Computed values

## trigonal Au2SnSTe2 [P3m1]
HISS results
unit cell volume: 141.3 Å³
number of atoms in the cell: 6

## trigonal V3Mo2Cr4 [P-3m1]
GGA-PBEsol results
unit cell volume (Z = 1): 113.8 Å³

## monoclinic CsLu5Se8 [C2/m]
r²SCAN+rVV10 results
unit cell volume (28 atoms): 790.4 Å³
volume per atom: 28.23 Å³

## zinc-blende InSb [F-43m]
LDA results
unit cell volume (Z = 4): 268.0 Å³

## cubic Li8BaPd [Fm-3m]
r²SCAN results
unit cell volume: 1019 Å³
number of atoms in the cell: 40

## tetragonal CsZn4As3 [P4/mmm]
r²SCAN results
unit cell volume (Z = 1): 186.6 Å³
volume per atom: 23.33 Å³

## tetragonal Rb2GeBr2Cl4 [I4/mmm]
r²SCAN+rVV10 results
unit cell volume (Z = 2): 504.2 Å³

## MnGe3S2Te2 [R-3m]
PET-OMat-S (machine-learned potential) results
unit cell volume (hexagonal axes, 24 atoms): 545.1 Å³
volume per atom: 22.71 Å³